## NiCr2S4 (C2/m)
r2SCAN+rVV10 results
density: 4.30 g/cm³

## hexagonal Nb$_{2}$CuC (P6$_{3}$/mmc), wavelength: 800, thickness: 10
PBEsol, from the optical spectrum results
plasma energy of the free electrons: 4.21 eV